With PBE, with faces that PET-OMat relaxed and DFT didn't, we obtain for Y2B2Cl (P-6m2, #187) (face: (0 0 1)) a nanoparticle formation energy at a size of 5 nm, from slabs relaxed only with a machine-learned interatomic potential of -0.923 eV per atom.
Calculations on ZnIr2Li (P-3m1, #164) (face: (0 0 1)) with r2SCAN, with faces that PET-OMat relaxed and DFT didn't yield a nanoparticle formation energy at a size of 5 nm, from slabs relaxed only with a machine-learned interatomic potential of -0.046 eV per atom.
Calculations on GdNpO4 (P4/mmm) with r2SCAN, with faces that PET-OMat relaxed and DFT didn't yield a nanoparticle formation energy at a size of 5 nm, from slabs relaxed only with a machine-learned interatomic potential of -3.492 eV per atom.